DFT results

ZrCoNiSi₂ (No. 119) by r²SCAN => unit cell volume (10 atoms) 135.6 Å³